{"compound": "Ba2CaAg2", "space_group": "#127", "method": "r2SCAN meta-GGA", "electric field gradient V_zz at Ba [×10²¹ V/m²]": -3.85, "EFG asymmetry parameter η at the Ba site": 0.45, "magnitude of the Ba quadrupole coupling constant [MHz]": 22.0, "highest Ba NQR frequency [MHz]": 11.3, "electric field gradient V_zz at Ca [×10²¹ V/m²]": 0.44, "EFG asymmetry parameter η at the Ca site": 0.00}
{"compound": "SmPt4In", "space_group": "#216", "method": "r2SCAN meta-GGA", "electric field gradient V_zz at Sm [×10²¹ V/m²]": 0.00, "electric field gradient V_zz at In [×10²¹ V/m²]": 0.00}
{"compound": "CsAgZrSe2S", "space_group": "#11", "method": "r2SCAN+rVV10", "electric field gradient V_zz at Cs [×10²¹ V/m²]": -7.21, "EFG asymmetry parameter η at the Cs site": 0.69, "magnitude of the Cs quadrupole coupling constant [MHz]": 0.598, "highest Cs NQR frequency [MHz]": 0.122, "electric field gradient V_zz at Ag [×10²¹ V/m²]": 1.18, "EFG asymmetry parameter η at the Ag site": 0.21}
{"compound": "SrGdAgSe2S", "space_group": "#63", "method": "r2SCAN+rVV10", "electric field gradient V_zz at S [×10²¹ V/m²]": -4.22, "EFG asymmetry parameter η at the S site": 0.72, "magnitude of the S quadrupole coupling constant [MHz]": 7.09, "highest S NQR frequency [MHz]": 3.84}
{"compound": "Cs2KGdF6", "space_group": "#87", "method": "r2SCAN meta-GGA", "electric field gradient V_zz at Cs [×10²¹ V/m²]": -4.62, "EFG asymmetry parameter η at the Cs site": 0.00, "magnitude of the Cs quadrupole coupling constant [MHz]": 0.383, "highest Cs NQR frequency [MHz]": 0.082, "electric field gradient V_zz at K [×10²¹ V/m²]": 0.146, "EFG asymmetry parameter η at the K site": 0.00}
{"compound": "Y4GaAl12", "space_group": "#229", "method": "r2SCAN meta-GGA", "electric field gradient V_zz at Y [×10²¹ V/m²]": 6.19, "EFG asymmetry parameter η at the Y site": 0.00, "electric field gradient V_zz at Ga [×10²¹ V/m²]": 0.00}
{"compound": "Cs2Te", "space_group": "#62", "method": "r2SCAN+rVV10", "electric field gradient V_zz at Te [×10²¹ V/m²]": 0.76, "EFG asymmetry parameter η at the Te site": 0.16}
{"compound": "CoIrS4", "space_group": "#14", "method": "r2SCAN meta-GGA", "electric field gradient V_zz at Co [×10²¹ V/m²]": -2.45, "EFG asymmetry parameter η at the Co site": 0.89, "magnitude of the Co quadrupole coupling constant [MHz]": 24.9, "highest Co NQR frequency [MHz]": 4.88}
{"compound": "Mg5FeCl12", "space_group": "#12", "method": "r2SCAN+U+rVV10", "electric field gradient V_zz at Fe [×10²¹ V/m²]": 20.8, "EFG asymmetry parameter η at the Fe site": 0.06}
{"compound": "NiMn2Ti3(PO4)6", "space_group": "R3", "method": "r2SCAN+U", "electric field gradient V_zz at Ni [×10²¹ V/m²]": 0.56, "EFG asymmetry parameter η at the Ni site": 0.00, "magnitude of the Ni quadrupole coupling constant [MHz]": 2.20, "highest Ni NQR frequency [MHz]": 1.10}
{"compound": "K2U3O8(IO3)4", "space_group": "#2", "method": "r2SCAN meta-GGA", "electric field gradient V_zz at K [×10²¹ V/m²]": 0.73, "EFG asymmetry parameter η at the K site": 0.62, "magnitude of the K quadrupole coupling constant [MHz]": 1.07, "highest K NQR frequency [MHz]": 0.565}
{"compound": "Zr4Ti3", "space_group": "#176", "method": "r2SCAN meta-GGA", "electric field gradient V_zz at Ti [×10²¹ V/m²]": -0.55, "EFG asymmetry parameter η at the Ti site": 0.90, "magnitude of the Ti quadrupole coupling constant [MHz]": 3.27, "highest Ti NQR frequency [MHz]": 0.640}